DFT results

the Bethe-Salpeter equation (on r²SCAN's bands) run on gahnite (ZnAl₂O₄), gap: G0W0 finished: BSE-calculated electron–hole binding energy of the lowest-lying spin-singlet exciton = 0.458 eV, first bright exciton energy above S_1 = 0.000 meV, energy difference ΔE between the first non-dark singlet state and the lowest singlet state = 0.000 meV, total oscillator strength density of the lowest-lying bright exciton = 3.45 per nm³, oscillator strength f of the lowest-energy bright exciton, maximized over light polarization = 3.4 per nm³